compound & symmetry & theory & remark & result \\
\hline
ScAlN2 & Pmmn & DFT (PBE) & - & unit cell volume (8 atoms) 80.51 Å³ \\
Au1 Ca1 & Pnma, No. 62 & DFT (PBE) & - & unit cell volume 412.3 Å³; number of formula units Z 8 \\
NH4Ho(SO4)2·H2O & P21/c & r2SCAN meta-GGA & - & unit cell volume (Z = 4) 755.4 Å³; volume per atom 9.940 Å³ \\
Mo1 V3 & Cmcm, No. 63 & r²SCAN+SOC & - & unit cell volume (16 atoms) 220.7 Å³ \\
Cu1 Ga1 Mg1 Y1 & F4̄3m, No. 216 & r2SCAN meta-GGA & - & unit cell volume (16 atoms) 304.5 Å³ \\
ordered W₀.₅Mo₀.₅ & Cmmm, No. 65 & revTPSS & - & unit cell volume 62.71 Å³; number of atoms in the cell 4 \\
ordered Cd₀.₆Hg₀.₄Se & I4̄m2, No. 119 & DFT (PBEsol) & - & unit cell volume (20 atoms) 568.3 Å³ \\
In2 N1 Ti2 & R3̄m, No. 166 & AM05 & - & unit cell volume (hexagonal axes) 241.9 Å³; number of formula units Z 3 \\
SnS2O6 & Pa-3 & AM05 & - & unit cell volume 521.7 Å³; number of formula units Z 4 \\
Be1 Mg2 S4 Zn1 & P4̄2m, No. 111 & DFT (PBEsol) & - & unit cell volume (8 atoms) 155.0 Å³ \\
O8 Pb3 V2 & R3̄m, No. 166 & r2SCAN meta-GGA & - & unit cell volume (hexagonal axes) 566.3 Å³; number of formula units Z 3 \\
Cr₂AlC MAX phase & - & r2SCAN meta-GGA & - & unit cell volume (Z = 2) 90.16 Å³; volume per atom 11.27 Å³ \\
Br3 In1 & C2/m, No. 12 & r²SCAN0 & - & unit cell volume 525.8 Å³; number of formula units Z 4 \\
Bi2 Ge1 O5 & Cmc2₁, No. 36 & DFT (PBEsol) & - & unit cell volume (Z = 4) 461.7 Å³ \\
Mg1 N1 V3 & Pm3̄m, No. 221 & DFT (PBEsol) & - & unit cell volume 62.14 Å³; number of formula units Z 1 \\
Co8 N1 & Fm3̄m, No. 225 & HSE06 hybrid DFT & doubtful: the run may have ended in a false, metastable or unconverged electronic or spin state & unit cell volume 388.7 Å³; number of atoms in the cell 36 \\